EuRhGeH (space group P4/nmm); HSE; calculated band-gap energy: 0.0 eV
FrNa3I4 (space group Cmmm, no. 65); r2SCAN+D3(BJ)-ATM; ⟨ε∞⟩: 3.090; direction-averaged n(0): 1.758
NaCeTiO4 (space group P4/nmm, no. 129); r2SCAN+U; energy above hull (E_hull): 15 meV per atom; density: 4.98 g/cm³
SrTe (100)/RbLaO2 (10-14) interface; r2SCAN+rVV10; interface separation energy: 0.474 J/m2; shortest nearest-neighbour distance across the interface: 2.39 Å; interface dipole: 1.28 eV
MgB2O4 (space group Cccm, no. 66); GGA-PBEsol; Voigt–Reuss–Hill shear modulus: 62.63 GPa; isotropic Young's modulus in the Voigt–Reuss–Hill (VRH) scheme: 162.6 GPa; VRH Poisson's ratio: 0.298; polycrystalline longitudinal sound velocity: 8.265 km/s; polycrystalline transverse sound velocity: 4.432 km/s
SrZn2F6 (space group C2/m), +2.4% biaxial strain in the (001) plane; r²SCAN (remark: without LO-TO splitting); highest phonon wavenumber at q = 0 (without LO–TO splitting): 471 cm⁻¹
C15H10BrClO3 (space group P-1, no. 2); r2SCAN+rVV10 shifted to the HSE06 gap; index of refraction at 589 nm for light polarized 42° from the c-axis: 1.70; index of refraction at 589 nm for light polarized 48° from the c-axis: 1.76; index of refraction at 589 nm along a principal axis tilted 37° from a: 2.05
Ni6ZnAl (space group P4/mmm); r²SCAN; bulk modulus: 198 GPa
Pd6AlGe (space group P4/mmm, no. 123); r²SCAN; imaginary part of the dielectric constant due to interband transitions at 3 eV: 15; imaginary part of the dielectric constant due to interband transitions at 5 eV: 5.8
delafossite AgRhO2 (space group R-3m, no. 166), (10-11) face, terminated by a half layer of Ag, with O beneath; r²SCAN; surface energy per unit area: 1.6 J/m2
SrCa3Ni (space group Pmn21, no. 31); r2SCAN+rVV10; absorption cross section per unit volume of a small sphere in water from 400 to 700 nm: 52 μm²/μm³; absorption cross section per unit volume of a small sphere in water from 700 to 1350 nm: 6.5 μm²/μm³
AgLaOS (001) on a Cu2S (101) substrate, lattice match 2; r2SCAN+rVV10 with HSE06 band edges; valence-band edge of AgLaOS above that of Cu2S: -0.0633 eV; conduction-band edge of AgLaOS above that of Cu2S: 1.01 eV
1T-NbTe2 (space group P-3m1), -1.5% uniaxial strain along [1-100]; HSE06+D3(BJ); lowest optical-branch frequency at the BZ center (negative for an imaginary mode): 122.0 cm⁻¹
ZrNi4Ir (space group F-43m, no. 216); r²SCAN (remark: metallic, and in good metals electrons carry most of the heat); Pugh ratio (K/G): 2.02; longitudinal sound velocity: 5.75 km/s; shear sound velocity: 3.14 km/s; Debye velocity: 3.50 km/s; Debye characteristic temperature: 448 K; minimum phonon thermal conductivity: 1.2 W m-1 K-1
OsRuFe2P8 (space group C2/m, no. 12), +2% uniaxial strain along [001], other dimensions held; GLLB-SC; calculated direct band gap: 0.790 eV
GeVO4 (space group Cmmm, no. 65), at 600 K; r2SCAN+U; frequency below which phonons contribute 50% of κL: 138 cm⁻¹; frequency below which phonons contribute 90% of κL: 353 cm⁻¹